DFT results

1. scheelite NbLaO$_4$, ε$_{biax}$ = +0.8% in the (001) plane: DFT-r2SCAN a-axis lattice constant 5.450 Å, cell parameter along the c axis 11.54 Å, calculated density 5.730 g/cm³, average nearest-neighbour interatomic distance 1.976 Å, shortest Nb–neighbor distance in the first coordination shell 1.869 Å, maximum first-shell bond length around niobium 1.869 Å; vs measured: unstrained NbLaO4 (monoclinic, C2/c): density = 5.906 g/cm³ (powder, X-ray density, XRD unit cell)
2. MnNaCs$_2$F$_6$ (I4/mmm), at a temperature of 300 K: r²SCAN+U κ$_L$ 1.5 W/(m·K), isotopically pure κ$_{ph}$ 1.5 W/(m·K), lattice thermal conductivity including grain-boundary scattering (100 nm grains) 1.2 W/(m·K), thermal diffusivity α (lattice only) 0.69 mm²/s, C$_V$ 2.24 MJ/(m³ K), mode-heat-capacity-weighted average anharmonic linewidth as a percentage of frequency 5.7
3. KYbN$_4$H$_8$ (C2/c): DFT-r2SCAN local magnetic moment on Yb 0.89 μ_B
4. bixbyite In2O3 (Ia-3), F on O's site next to Mg on In's site: DFT-HSE06 total magnetisation (charge state +1) 1 μ_B, total magnetisation (charge state 0) 0 μ_B
5. La$_3$O$_7$P (C2/m): DFT-r2SCAN energy above the convex hull 0.0 meV per atom, E$_{coh}$ 6.69 eV per atom, calculated density 5.26 g/cm³
6. AuPO$_4$(11$\bar{1}$) surface (C2/c), terminated by O (out of PO$_2$), with PO (out of PO$_2$) and O beneath: DFT-r2SCAN change in distance of the outermost O atoms from the slab midplane on relaxation -0.84 Å
7. Hf2Ta2Rh (I4/mmm): DFT-r2SCAN bandwidth of hyperbolic dispersion 0.00 eV, average interband contribution to Im(ε) in the 800–2500 nm range 49
8. NiHf$_3$ (Cmcm): DFT-r2SCAN zz component of the Ni electric-field-gradient tensor in its principal axis system 6.33 ×10²¹ V/m², nickel electric field gradient (EFG) asymmetry parameter 0.19, size of the Ni NMR quadrupolar coupling C$_Q$ 24.8 MHz, highest ν$_{NQR}$(Ni) 12.5 MHz
9. GaInZnTe$_4$ (I$\bar{4}$): r²SCAN and r²SCAN+rVV10 highest linear electro-optical (Pockels) coefficient 6.15 pm/V, maximum electro-optic figure of merit n³r 167 pm/V, maximum n³r/ε with ε along the applied field 14.1 pm/V
10. L10 CuNi: DFT-r2SCAN C11 300 GPa, C12 110 GPa, C13 170 GPa, C33 242 GPa, C44 116 GPa, C66 38.0 GPa
11. F interstitial at the Al(001)/Ge(001) interface, 1.55×10¹⁴ atoms/cm²: DFT-r2SCAN (remark: another sort of site lies lower; a lone dopant may differ; an idealized interface; this method failed its lab check) electron barrier height 0.18 eV, hole Schottky barrier height 0.17 eV
12. Re2O4Cl5 (P1): DFT-HSE06 calculated lowest direct bandgap 2.80 eV
13. monoclinic InGa$_3$N$_4$(010) [wurtzite (11-20)] on top of trigonal Pd$_3$P$_2$S$_8$(0001): r²SCAN+rVV10 interfacial work of separation 0.20 J/m^2, shortest nearest-neighbor distance across the interface 2.63 Å, interface dipole barrier 0.58 eV
14. Pb$_2$S$_3$ (R$\bar{3}$m): rev-vdW-DF2 lowest optical phonon frequency at Γ (imaginary shown as negative) 39.55 cm⁻¹
15. TiZr$_4$SiSb$_2$ (I4/mcm): DFT-r2SCAN Zr 4d contribution to N(E$_F$) in states per eV per Zr atom 0.85, Ti 3d contribution to N(E$_F$) in states per eV per Ti atom 1.33, Si 3p contribution to N(E$_F$) in states per eV per Si atom 0.075, Sb 5s contribution to N(E$_F$) in states per eV per Sb atom 0.011, Sb 5p contribution to N(E$_F$) in states per eV per Sb atom 0.079
16. Ti$_2$S$_3$ (R$\bar{3}$c): PET-OMAD-S (machine-learned potential) cell volume per atom 17.1 Å3/atom